Simulation summary

alpha-Si3N4 [P31c] by the Bethe-Salpeter equation (on r2SCAN's bands) → binding energy of the lowest singlet exciton by the Bethe-Salpeter equation 0.651 eV, height of the lowest singlet exciton above the lowest triplet 133.0 meV, total oscillator strength of the first bright exciton 0.14 per nm³, separation of the lowest singlet from the first that isn't dark 383 meV, height of the first bright exciton above the lowest singlet 451 meV; vs experiment: Si3N4 (γ (spinel type), Fd-3m): exciton binding energy 0.6 eV
YSc₂GaN₄ [Pmmm] by PET-OMAD-S (machine-learned potential) (remark: without LO-TO splitting) → top optical phonon 620 cm-1
B₂AsSb [R3m], with the lattice vectors of B₂PSb by DFT (PBEsol) → calculated smallest direct gap 1.414 eV
Nb₆VPd [I4/mmm], (100) surface, 4.6 Å thick layer by SG4 (remark: doubtful: it includes the strain energy of another functional's geometry) → surface energy 2.4 J/m2